Computed values

Compound & Space group & System & Theory & Remark & Result \\
\hline
C2H8N8O6Sr & C2/c & - & r2SCAN+rVV10 & - & average volume of strontium atoms by Bader partitioning 16.4 Å^3; average volume of carbon atoms by Bader partitioning 7.8 Å^3; average volume of oxygen atoms by Bader partitioning 17.3 Å^3; average volume of nitrogen atoms by Bader partitioning 11.6 Å^3; average volume of hydrogen atoms by Bader partitioning 2.0 Å^3 \\
Rb$_{3}$Ba$_{2}$NpTe$_{6}$ & C2/m & - & r2SCAN+rVV10 & - & conduction-band effective mass at 5° from the a axis 0.70 mₑ; conduction-band effective mass along b 6.6 mₑ; electron effective mass at 5° from c* 11 mₑ \\
Hf$_{3}$Si$_{4}$C$_{7}$ & R3m & on the lattice of Ti3Si4C7 & HSE06 hybrid DFT & - & calculated bandgap energy 1.4 eV \\
Nb$_{2}$PdTe$_{6}$ & C2/m & (40-3) face & r2SCAN+rVV10 & - & WF 5.0 eV \\
SbN$_{2}$Te$_{2}$ & C2/m & - & r2SCAN+rVV10 & - & cell volume per atom 30 A^3/atom \\
LiBi2PtO6 & P21/c & - & r2SCAN meta-GGA & - & Bi 6s electron count per atom (filled states) 1.7; mean energy of the filled bismuth 6s states measured from the Fermi level -8.80 eV; Bi 6p electron count per atom (filled states) 1.3; mean energy of the filled bismuth 6p states measured from the Fermi level -4.17 eV; Pt 5d electron count per atom (filled states) 7.5; mean energy of the filled platinum 5d states measured from the Fermi level -4.39 eV \\
Ir3Te4 & R-3m & - & MACE-MPA-0 (machine-learned potential) & doubtful: it includes the strain energy of another functional's geometry & formation energy from the elements -0.1 eV atom⁻¹ \\
Sc4Zr5 & I4/mmm & (100) surface, 9.5 Å film & HSE06 hybrid DFT & - & calculated bandgap energy 0.0 eV \\
V$_{3}$GaC$_{2}$ & P6$_{3}$/mmc & - & the RPA on formation and cohesion (on r2SCAN's orbitals) & - & energy of formation from the elements within the RPA -0.56 eV atom⁻¹ \\
K$_{2}$CrO$_{3}$ & C2/c & - & HSE06 hybrid DFT & - & largest magnitude of the magnetisation integrated over one Cr-centred atomic sphere 1.59 μ_B \\
Y$_{5}$Fe$_{2}$Bi & I4/mcm & - & r2SCAN meta-GGA & - & largest magnetic moment from the spin density integrated over an atomic sphere 2.66 μ_B; E(best non-AM order) − E(best AM order) -104 meV per magnetic atom \\
P-6m2 TaN(10-11) on P-421m BaSe3(101) & - & - & r2SCAN+rVV10 & - & shortest interatomic distance across the interface 2.49 angstrom; interfacial dipole 0.94 eV \\
Ag$_{2}$Zn$_{7}$ & Cmcm & - & r2SCAN meta-GGA & - & volume-specific absorption cross-section σ$_{abs}$/V of a small sphere in H₂O (400–700 nm) 8.2 μm²/μm³; volume-specific absorption cross-section σ$_{abs}$/V of a small sphere in H₂O (700–1350 nm) 3.8 μm²/μm³ \\
Mg$_{3}$YLu$_{2}$Pd$_{2}$Au & Amm2 & - & TM & doubtful: it includes the strain energy of another functional's geometry & formation energy from the elements -0.6 eV atom⁻¹ \\
ScNiPtZn & I-4m2 & - & r2SCAN meta-GGA & - & quadrupole asymmetry parameter for zinc 0.00; Zn NQCC (absolute value) 5.42 MHz; highest-frequency Zn NQR line 1.63 MHz \\
BaAl$_{2}$SnO$_{6}$ & R-3 & - & HSE06 hybrid DFT & - & cell volume per atom 14 A^3/atom \\